First-principles data

Compound, Space group, Functional, Average distance between Al and its 4 nearest neighbours [angstrom], Average distance between B and its 4 nearest neighbours [angstrom]
AlB3N4, Cm, DFT (PBEsol), 1.784, 1.619